Simulation summary

Cu2TiMo3Se8 in R-3m was studied in r²SCAN+rVV10, where its bulk elastic modulus equals 85 GPa.
tetragonal Zn₄RbP₃ in P4/mmm, #123 was studied in r²SCAN, where its bulk elastic modulus equals 43 GPa.
rhombohedral AlIn₅Sb₆ in R3, #146 was studied in SevenNet-0 (machine-learned potential), where its bulk elastic modulus equals 38 GPa.
orthorhombic FeBaF₄ in Cmc2₁, #36 was studied in r²SCAN+U, where its bulk elastic modulus equals 59 GPa.
tetragonal Al₂In₂PbSrTe₈ in P422, #89 was studied in PET-MAD-S 1.6 (machine-learned potential), where its bulk elastic modulus equals 26 GPa.
Within GGA-PBEsol, rhombohedral indium(III) fluoride in R-3c, #167 is found to have a bulk elastic modulus of 16 GPa.
monoclinic Au₂Cu₂Pd₃ in C2/m, #12 was studied in r²SCAN, where its bulk elastic modulus equals 170 GPa.
Within r²SCAN, TiTaC2 in R-3m is found to have a bulk elastic modulus of 298 GPa.
cubic Zn₄RuHf in F-43m, #216 was studied in r²SCAN, where its bulk elastic modulus equals 161 GPa.
monoclinic Mg₇Si₄O₁₆H₂ in C2, #5 was studied in optB86b-vdW, where its bulk elastic modulus equals 139 GPa. In experiments on Mg1.75SiH0.5O4 (alloy, hydrous wadsleyite, Imma), the bulk modulus is 153 GPa (single crystal, 298 K, K0' fixed at 4, X-ray diffraction).
monoclinic Sn₂AgCaS₄ in P2/m, #10 was studied in r²SCAN, where its bulk elastic modulus equals 63 GPa.
Within SevenNet-0 (machine-learned potential), Nb2HfTaC2N2 in C2/m is found to have a bulk elastic modulus of 288 GPa.